| Compound | Space group | Method | Result |
|---|---|---|---|
| NbZrGe2O8 | P-4m2 | GGA-PBEsol | conventional cell volume (12 atoms) 126.2 Å³ |
| LaIrAl5 | P4/mmm | vdW-DF | conventional cell volume (7 atoms) 142.9 Å³; volume per atom 20.41 Å³ |
| LuGaAl2O6 | R3m | r²SCAN | conventional cell volume (hexagonal axes, Z = 3) 314.8 Å³ |
| Y3Ru2Sn | P4/mmm, no. 123 | HSE12s+SOC | conventional cell volume (6 atoms) 129.7 Å³ |